When intermetallic PdAu2Sn4 in R-3m is calculated with PBEsol+DMFT, the electronic heat capacity coefficient γ is 6.566 mJ/(mol K²).
When CuNiSb2 in P-3m1 is calculated with PBEsol+DMFT, the electronic heat capacity coefficient γ is 3.788 mJ/(mol K²).
We ran PBEsol+DMFT on Y2CoRu2 in Immm and found that its electronic heat capacity coefficient γ is 52.65 mJ/(mol K²).
We ran PBEsol+DMFT on intermetallic TaSc2Ru3 in P4/mmm and found that its electronic heat capacity coefficient γ is 4.038 mJ/(mol K²).
We ran PBEsol+DMFT on intermetallic CrFe2Pt in I-4m2 and found that its electronic heat capacity coefficient γ is 42.52 mJ/(mol K²).
When Ca2Ti2O5 in P4/mmm is calculated with PBEsol+DMFT, the electronic heat capacity coefficient γ is 8.955 mJ/(mol K²).
We ran PBEsol+DMFT on Co2Ge2STe3 in R3m and found that its electronic heat capacity coefficient γ is 13.528 mJ/(mol K²).
When Ru3CuCo3 in R3m is calculated with PBEsol+DMFT, the electronic heat capacity coefficient γ is 38.045 mJ/(mol K²).
When Ni8Sb2P in C2/m (with the lattice vectors of Ni8As2P) is calculated with PBEsol+DMFT, the electronic heat capacity coefficient γ is 15.19 mJ/(mol K²).
We ran PBEsol+DMFT on YRh3B2 in P6/mmm and found that its electronic heat capacity coefficient γ is 5.670 mJ/(mol K²).
We ran PBEsol+DMFT on Ti8CoPd3 in P4/mmm and found that its electronic heat capacity coefficient γ is 27.95 mJ/(mol K²).
When HfMoSi2C4 in P3m1 is calculated with PBEsol+DMFT, the electronic heat capacity coefficient γ is 6.736 mJ/(mol K²).